CoNiCuSe₄ (space group Imma) by r2SCAN+SOC => Co orbital moment for magnetization along the c axis 0.002 Bohr magnetons, Co orbital moment for magnetization along the a axis 0.002 Bohr magnetons